Simulation summary

tetragonal LaRhIn5 (space group No. 123) by r2SCAN meta-GGA => rms vibrational amplitude of lanthanum in the c direction at 298 K 0.077 Å, square root of the mean-square displacement (MSD) of La along an axis normal to c at 298 K 0.074 Å, rms vibrational amplitude of rhodium in the c direction at 298 K 0.087 Å, square root of the mean-square displacement (MSD) of Rh along an axis normal to c at 298 K 0.079 Å, rms vibrational amplitude of indium in the c direction at 298 K 0.097 Å, square root of the mean-square displacement (MSD) of In along an axis normal to c at 298 K 0.103 Å
hexagonal lithium niobite (space group No. 194) by r2SCAN meta-GGA => rms vibrational amplitude of lithium in the c direction at 298 K 0.100 Å, square root of the mean-square displacement (MSD) of Li along an axis normal to c at 298 K 0.119 Å, rms vibrational amplitude of niobium in the c direction at 298 K 0.051 Å, square root of the mean-square displacement (MSD) of Nb along an axis normal to c at 298 K 0.043 Å, rms vibrational amplitude of oxygen in the c direction at 298 K 0.063 Å, square root of the mean-square displacement (MSD) of O along an axis normal to c at 298 K 0.064 Å